Within r²SCAN, LiMn₂O₆Sb (R3) is found to have a density of 5.23 g/cm³, an energy above competing phases of 14 meV/atom and a cohesive energy of 4.71 eV/atom.

Ag₃PSe₄ (Pmn2₁) was studied in HSE06, where its calculated least direct gap equals 1.54 eV.

GeSi₂Sn (P3m1) (-2.25% strain along the [11̄00] axis, no transverse cell relaxation) was studied in PET-OMAD-S (machine-learned potential), where its lowest optical phonon at the zone centre (negative if imaginary) equals 45.23 cm⁻¹.

Li₄Si (I4/m) was studied in r2SCAN with the coupling to phonons, where its Sommerfeld coefficient γ in r2SCAN equals 1.60 mJ/(mol K²).

Within PBE, PtRb₂S₂ (Immm) is found to have a lowest optical phonon at the zone centre (negative if imaginary) of 53.39 cm⁻¹, a mean electronic relative permittivity of 5.291 and a long-wavelength refractive index (mean over directions) of 2.300.

CsAs4O6Cl (R3m) was studied in r2SCAN+rVV10, where its net moment equals 0.00 μB/atom.

Within PBEsol, Al₂As₂InSb (I4̄m2) is found to have a lowest optical phonon at the zone centre (negative if imaginary) of 57.43 cm⁻¹.

Within HSE06, AlGaN₂ (Pmm2) is found to have a volume of 10.9 Å³/atom.

F₂KO₂Os (C222₁) was studied in a study of an altermagnet's splitting in HSE06 (with r2SCAN+rVV10's k-mesh correction), where its mean altermagnetic splitting in HSE06 equals 0.185 eV.

An isolated sheet of Sb₂SnTe₄ (bilayer, parallel stacking, Te over Sb) was studied in rev-vdW-DF2, where its calculated smallest direct gap equals 0.426 eV.

BeB2S4 (I-4) was studied in HSE06, where its calculated band gap equals 3.30 eV.

GeO₄Si (I4₁md) was studied in RPBE, where its mean electron mass equals 0.38 m_e.

Cl₃K₂Na (P3̄m1) was studied in r2SCAN+rVV10, where its density equals 2.11 g/cm³, its energy above competing phases equals 16 meV/atom and its cohesive energy equals 3.38 eV/atom.

GeO₂–45% SnO₂ solid solution with 10^18.3 cm⁻³ Ga doping, grown at 1000 °C (anion share 0.9) was studied in VASP (PBEsol with hybrid band edges), where its Fermi level at 300 K equals 0.853 eV, its log10 of the compensating charge per cm³ equals 18.02, its log10 of the solubility per cm³ equals 17.80 and its supersaturation equals 0.0972 eV.

CuGaMn (P6₃/mmc) was studied in r²SCAN, where its net moment equals 0.00 μB/atom.

Pb₃Se₄Tl₂ (C2/m) was studied in r2SCAN+rVV10, where its density equals 8.04 g/cm³ and its cohesive energy equals 3.31 eV/atom.

Within HSE06, Sr2BiSbO6 (P21/c) is found to have a net moment of 0.00 μB/atom.

Within r²SCAN, MgS2 (Pnma) is found to have a volume of 19.9 Å³/atom.

MnNiO₆Te (P312) was studied in r2SCAN+U, where its net moment equals 0.56 μB/atom.

Ta3WC2 (P3m1) was studied in r²SCAN, where its density of states within about 0.2 eV of the Fermi level equals 0.285 states/eV per atom, its shear modulus (Hill average) equals 153.0 GPa, its Young's modulus (Hill average) equals 389.6 GPa, its elastic constant C11 equals 508.7 GPa, its elastic constant C12 equals 169.6 GPa and its elastic constant C13 equals 170.6 GPa.

Ba₂O₉Rb₂U₂ (C2) was studied in HSE06, where its calculated band gap equals 3.81 eV.

Within r²SCAN, K₃NiO₆ (P1̄) is found to have a largest atomic moment of 0.71 μB, a magnetisation of 0.00 T and a lead of parallel spins over the best other order of -7 meV per magnetic atom.

Within r2SCAN+rVV10, AsRb₃ (P6₃/mmc) is found to have a shear modulus of 6 GPa and a Young's modulus of 16 GPa.

Cd₂SeTe (P4̄m2) was studied in PBEsol (remark: doubtful), where its mean linear thermal expansion coefficient at 300 K equals 4.470 10⁻⁶/K.